Calculated properties

h-BN (P6_3/mmc), N-Al pair (N_B–Al_B)
functional: r2SCAN meta-GGA
remark: some electrons of Al_B–N_B(-2) may be the host's own; the host may rearrange around Al_B–N_B(-2)
trap level Et − Ev (0/2−): 4.12 eV